First-principles data

crystal	space group	functional	result
CuGeAsSe	Pca2<sub>1</sub>	r2SCAN	volume of the unit cell 347.8 Å³; number of formula units Z 4
Sr<sub>7</sub>Bi<sub>3</sub>O<sub>2</sub>	I4/mmm	r²SCAN+rVV10	volume of the unit cell 711.1 Å³; number of atoms in the cell 24
PdGaS<sub>3</sub>	Pnma	r²SCAN+rVV10	volume of the unit cell 813.6 Å³; number of formula units Z 8
ZrNb<sub>5</sub>N<sub>6</sub>	R32	r2SCAN	volume of the unit cell (hexagonal axes) 398.7 Å³; number of formula units Z 3
MgVBe<sub>2</sub>	Pmm2	r2SCAN	volume of the unit cell 263.8 Å³; number of atoms in the cell 20
YGa2	P6/mmm	r²SCAN+SOC	volume of the unit cell 62.46 Å³; number of formula units Z 1; volume per atom 20.82 Å³
ZrW<sub>2</sub>O<sub>7</sub>	P2<sub>1</sub>	r²SCAN+rVV10	volume of the unit cell 473.6 Å³; number of formula units Z 4
TaW<sub>2</sub>Mo<sub>5</sub>	I4/mmm	TPSS	volume of the unit cell 254.1 Å³; number of formula units Z 2